Simulation summary

crystal; symmetry; theory; result
orthorhombic Au2ZnIn2; Pmmn, orthorhombic; DFT-r2SCAN; "ω_p 6.94 eV; rms Fermi velocity ⟨v_F²⟩^(1/2) 11.8 ×10⁵ m/s; interconnect figure of merit ρλ 12.6 ×10⁻¹⁶ Ω m²; ω_p,min 5.87 eV; maximum plasma frequency 7.44 eV; ρλ along the most favorable axis 11.1 ×10⁻¹⁶ Ω m²"
orthorhombic La2Ir3Al9; Cmcm, orthorhombic; DFT-r2SCAN; "ω_p 2.95 eV; rms Fermi velocity ⟨v_F²⟩^(1/2) 4.03 ×10⁵ m/s; interconnect figure of merit ρλ 24.3 ×10⁻¹⁶ Ω m²; ω_p,min 2.13 eV; maximum plasma frequency 3.46 eV; ρλ along the most favorable axis 18.4 ×10⁻¹⁶ Ω m²"
monoclinic La3Au2As4; C2/m, monoclinic; r2SCAN+rVV10; "ω_p 2.21 eV; rms Fermi velocity ⟨v_F²⟩^(1/2) 3.97 ×10⁵ m/s; interconnect figure of merit ρλ 42.0 ×10⁻¹⁶ Ω m²; ω_p,min 1.63 eV; maximum plasma frequency 2.66 eV; ρλ along the most favorable axis 30.2 ×10⁻¹⁶ Ω m²"
cubic Y3In; Pm-3m, cubic; DFT-r2SCAN; "ω_p 2.63 eV; rms Fermi velocity ⟨v_F²⟩^(1/2) 3.37 ×10⁵ m/s; interconnect figure of merit ρλ 27.2 ×10⁻¹⁶ Ω m²; charge-current spin polarization P_j 17 %"
orthorhombic Sr3Sb2O; Cmcm, orthorhombic; r2SCAN+rVV10; "ω_p 4.13 eV; rms Fermi velocity ⟨v_F²⟩^(1/2) 11.1 ×10⁵ m/s; interconnect figure of merit ρλ 32.0 ×10⁻¹⁶ Ω m²; ω_p,min 0.13 eV; maximum plasma frequency 5.81 eV; ρλ along the most favorable axis 15.7 ×10⁻¹⁶ Ω m²"
monoclinic Ag2Au3Sn2; C2/m, monoclinic; DFT-r2SCAN; "ω_p 6.05 eV; rms Fermi velocity ⟨v_F²⟩^(1/2) 9.42 ×10⁵ m/s; interconnect figure of merit ρλ 13.2 ×10⁻¹⁶ Ω m²; ω_p,min 5.54 eV; maximum plasma frequency 6.30 eV; ρλ along the most favorable axis 12.3 ×10⁻¹⁶ Ω m²"
cubic AuCr4Se8; F-43m, cubic; DFT-r2SCAN; "ω_p 2.23 eV; rms Fermi velocity ⟨v_F²⟩^(1/2) 2.91 ×10⁵ m/s; interconnect figure of merit ρλ 35.7 ×10⁻¹⁶ Ω m²; charge-current spin polarization P_j -40 %"
orthorhombic V2NiPt6; Fmmm, orthorhombic; DFT-r2SCAN; "ω_p 4.36 eV; rms Fermi velocity ⟨v_F²⟩^(1/2) 3.98 ×10⁵ m/s; interconnect figure of merit ρλ 11.8 ×10⁻¹⁶ Ω m²; ω_p,min 3.43 eV; maximum plasma frequency 4.99 eV; ρλ along the most favorable axis 9.45 ×10⁻¹⁶ Ω m²"
orthorhombic Mg2NiPdGa4; Amm2, orthorhombic; DFT-r2SCAN; "ω_p 5.77 eV; rms Fermi velocity ⟨v_F²⟩^(1/2) 7.97 ×10⁵ m/s; interconnect figure of merit ρλ 12.5 ×10⁻¹⁶ Ω m²; ω_p,min 4.58 eV; maximum plasma frequency 6.55 eV; ρλ along the most favorable axis 9.94 ×10⁻¹⁶ Ω m²"
ScMgSn; Pnma; DFT-r2SCAN; "ω_p 2.75 eV; rms Fermi velocity ⟨v_F²⟩^(1/2) 3.38 ×10⁵ m/s; interconnect figure of merit ρλ 23.3 ×10⁻¹⁶ Ω m²; ω_p,min 2.21 eV; maximum plasma frequency 3.01 eV; ρλ along the most favorable axis 20.6 ×10⁻¹⁶ Ω m²"
orthorhombic PtZnSi; Pnma, orthorhombic; DFT-r2SCAN; "ω_p 4.53 eV; rms Fermi velocity ⟨v_F²⟩^(1/2) 7.47 ×10⁵ m/s; interconnect figure of merit ρλ 19.0 ×10⁻¹⁶ Ω m²; ω_p,min 4.02 eV; maximum plasma frequency 5.06 eV; ρλ along the most favorable axis 15.5 ×10⁻¹⁶ Ω m²"
Sr5Pd2Ge; I4/mcm; DFT-r2SCAN; "ω_p 1.96 eV; rms Fermi velocity ⟨v_F²⟩^(1/2) 2.90 ×10⁵ m/s; interconnect figure of merit ρλ 39.9 ×10⁻¹⁶ Ω m²; ω_p,min 1.92 eV; maximum plasma frequency 2.03 eV; ρλ along the most favorable axis 38.0 ×10⁻¹⁶ Ω m²"